At the GGA-PBEsol level, RbVO3 (Pbcm) shows a unit cell volume (Z = 4) of 340.7 Å³ and a volume per atom of 17.03 Å³.
According to r²SCAN, MgZrO₃ (magnesium zirconate) (#148) has a unit cell volume (hexagonal axes) of 348.3 Å³, a number of formula units Z of 6 and a volume per atom of 11.61 Å³.
At the r²SCAN+U level, murdochite-type Mg₆MnO₈ shows a conventional cell volume (Z = 4) of 585.6 Å³.
At the r²SCAN level, Co₂WAl₃ (#115) shows a unit cell volume (Z = 1) of 89.71 Å³.
At the EAM (force field) level, ZrTi₂ (#139) (remark: doubtful: it relaxed to a cell whose proportions differ from the given one's by over 8%) shows a volume of the unit cell (6 atoms) of 115.7 Å³.
According to GGA-PBE, full-Heusler Ni₂TiSn has a volume of the unit cell of 229.8 Å³, a number of atoms in the cell of 16 and a volume per atom of 14.36 Å³.
At the r²SCAN level, ZrTa3C4 (Pm-3m) shows a unit cell volume of 92.16 Å³ and a number of formula units Z of 1.
At the HSE06 level, Nb (Fddd) shows a cell volume of 145.3 Å³ and a number of atoms in the cell of 8.
At the PET-MAD-S 1.6+D3(BJ) (machine-learned potential) level, Sn2GeN4 (P21/m) shows a volume of the unit cell of 211.9 Å³ and a number of atoms in the cell of 14.
At the GGA-PBEsol level, BaSrPb2O6 (Imm2) shows a cell volume V (20 atoms) of 305.4 Å³.
At the SevenNet-0 (machine-learned potential) level, MnRhSb (F-43m) shows a volume of the conventional unit cell (Z = 4) of 227.7 Å³ and a volume per atom of 18.97 Å³.
According to r²SCAN, VFe₃Se₄ (#215) (remark: doubtful) has a unit-cell volume (8 atoms) of 178.0 Å³ and a volume per atom of 22.25 Å³.
According to vdW-DF2, Y₂Ir₆B (#225) has a unit cell volume (Z = 4) of 608.5 Å³.
At the r²SCAN+rVV10 level, BaSr₃Zr₄O₁₂ (#107) shows a unit cell volume of 566.0 Å³ and a number of atoms in the cell of 40.
At the r²SCAN+rVV10 level, hexagonal antiperovskite Ba₃SbN (#194) shows a unit cell volume of 325.3 Å³, a number of atoms in the cell of 10 and a volume per atom of 32.53 Å³.
At the GGA-PBEsol level, ordered In₀.₅Ga₀.₅Sb (#115) shows a cell volume (8 atoms) of 252.1 Å³.
According to EAM (force field), Mg₂Pb₃ (#166) (remark: doubtful: it relaxed to a cell whose proportions differ from the given one's by over 8%) has a conventional cell volume (hexagonal axes) of 405.4 Å³ and a number of atoms in the cell of 15.
At the CHGNet 0.3.0 (machine-learned potential) level, CoZnOSe (#156) shows a conventional cell volume of 68.01 Å³ and a number of formula units Z of 1.
According to GGA-PBEsol, Ti2RuNi2Pt5 (P4/mmm) has a cell volume V of 138.9 Å³ and a number of formula units Z of 1.
According to PET-OMAD-S (machine-learned potential), NbAl (Pnma) has a volume of the unit cell (Z = 4) of 131.8 Å³.
According to GGA-PBEsol, SnSi2O6 (C222) has a unit cell volume of 291.1 Å³ and a number of formula units Z of 2.
At the PET-MAD-S 1.6+D3(BJ) (machine-learned potential) level, Mg2GeSiN4 (Pc) shows a unit cell volume of 176.8 Å³, a number of atoms in the cell of 16 and a volume per atom of 11.05 Å³.
At the BLYP level, ordered Cd₀.₇₅Hg₀.₂₅Te (#215) shows a conventional cell volume (8 atoms) of 312.5 Å³.
At the HSE06 level, La₄PtZn₂Pd (#25) shows a unit cell volume of 215.9 Å³, a number of formula units Z of 1 and a volume per atom of 26.98 Å³.
According to r²SCAN+U, Cs₃W₂Cl₉ (#160) has a volume of the unit cell (hexagonal axes, Z = 3) of 1284 Å³.
According to r²SCAN, Ba₃Si₂O₄Te₃ (#160) has a unit cell volume (hexagonal axes) of 923.0 Å³, a number of formula units Z of 3 and a volume per atom of 25.64 Å³.
At the r²SCAN level, Ga (gallium) (#63) shows a unit-cell volume (4 atoms) of 72.48 Å³ and a volume per atom of 18.12 Å³.
At the r²SCAN+D3(BJ) level, Hf₂Sn₃S₄Se₆ (#156) shows a unit cell volume of 368.5 Å³ and a number of formula units Z of 1.
According to r²SCAN, Ca₃Ru (#62) has a volume of the unit cell (Z = 4) of 458.9 Å³.
At the EAM (force field) level, Fe₃Pt₆Ni₂Ag (#12) shows a cell volume of 318.0 Å³, a number of atoms in the cell of 24 and a volume per atom of 13.25 Å³.
At the GGA-PBEsol level, Na3SbSe4 (I-42m) shows a unit cell volume of 520.8 Å³ and a number of atoms in the cell of 16.
According to revTPSS, FeGa₃ (iron trigallide) (#136) has a cell volume of 245.1 Å³, a number of atoms in the cell of 16 and a volume per atom of 15.32 Å³.